Calculated properties

* Nb3CSb (Cmcm): r2SCAN Nb 4d contribution to N(EF) in states per eV per Nb atom 0.70, C 2p contribution to N(EF) in states per eV per C atom 0.10, Sb 5s contribution to N(EF) in states per eV per Sb atom 0.027, Sb 5p contribution to N(EF) in states per eV per Sb atom 0.13
* 2H beta-GaSe, iodine replacing selenium: r2SCAN+rVV10 with HSE06 band edges charge-state transition level (+1/0) referenced to the VBM 1.32 eV, charge-state transition level (+1/0) under the CBM 0.56 eV, charge-state transition level (0/-1) referenced to the VBM 1.33 eV, charge-state transition level (0/-1) under the CBM 0.54 eV
* 4H-Ge (P63/mmc): r2SCAN E(VB) − E(VB−1) 0.00 eV
* YTaO4 (I41/amd): PBEsol lowest optical-branch frequency at the BZ center (negative for an imaginary mode) 85.70 cm-1, average high-frequency dielectric constant 3.950, average κL at room temperature 2.869 W/mK, lattice thermal conductivity perpendicular to the c axis at room temperature 2.758 W/mK, phonon thermal conductivity along the c-axis at room temperature 3.092 W/mK, lattice thermal conductivity (κxx + κyy + κzz)/3 at room temperature with one isotope per element 2.870 W/mK
* V3Fe4Zn (#166): r2SCAN ε″ (interband, 3 eV) 20, ε″ (interband, 5 eV) 8.4
* Li2YPuS4 (P2/m): r2SCAN formation energy relative to the convex hull 10 meV atom⁻¹, crystal binding energy relative to isolated atoms 4.80 eV/atom, D_calc 4.70 g/cm3, ΔEf with SOC -2.003 eV/atom
* ordered Mg0.5Hg0.5Se (#115), selenium on the mercury site: r2SCAN+rVV10 with HSE06 band edges number of unpaired electrons in the +2 charge state 0.00, number of unpaired electrons in the +1 charge state 1, number of unpaired electrons in the 0 charge state 0.00, number of unpaired electrons in the -2 charge state 0.00
* Gd3CuO6 (#2): r2SCAN+U frequency shift per unit pressure of the highest Gamma-point phonon 5.98 cm⁻¹ per GPa, mode Grüneisen parameter of the highest-frequency zone-center phonon 1.26, dω/dP of the highest Raman-active mode 5.12 cm⁻¹ per GPa, minimum Grüneisen parameter of zone-center modes above 50 cm⁻¹ 0.25, bulk modulus K under hydrostatic loading 135 GPa, maximum phonon frequency ω_max at the Gamma point (no NAC) 639 cm-1
* B (01-12) [R-3m] grown on CdP2 (010) [Pna21]: r2SCAN+rVV10 with HSE06 band edges valence band offset (B relative to CdP2) 0.44 eV, conduction band offset (B relative to CdP2) 0.37 eV
* SrCmIO6 (#163): HSE06 calculated smallest direct band-gap energy Eg,dir 3.75 eV, calculated E_gap with SO coupling 3.24 eV
* YIrGe (P4/nmm): r2SCAN R at λ = 450 nm 51 %, R at λ = 550 nm 51 %, R at λ = 633 nm 47 %, R at λ = 650 nm 46 %
* TaVWMo (#216): r2SCAN shortest Ta–V bond length 2.73 Å, shortest V–Mo bond length 2.73 Å, shortest W–Mo bond length 2.73 Å
* CaMg30VO32 (#123): r2SCAN+U shifted to the HSE06 gap optical absorption edge at 1 μm⁻¹ (direct transitions only) 5.76 eV, calculated onset–gap separation (E_onset − E_gap) 2.56 eV, optical absorption edge at 10 μm⁻¹ (direct transitions only) 6.79 eV, direct-transition absorption coefficient α(589 nm) 0.00 per μm, theoretical maximum power conversion efficiency of a 0.5 μm thick solar cell from direct absorption 0.0 %
* FeSnPb (#46), ferromagnetic (100) planes stacked antiferromagnetically: HSE06 calculated bandgap energy 0.00 eV
* glassy Ge30Se40Si30: r2SCAN+rVV10 (remark: a learned potential made the glass) site-averaged Ge Born charge 0.94 e, site-averaged Se Born charge -1.64 e, site-averaged Si Born charge 1.23 e
* Rb2BaPuO5 (Immm): r2SCAN separation of the two highest valence bands in the VBM spin channel 0.83 eV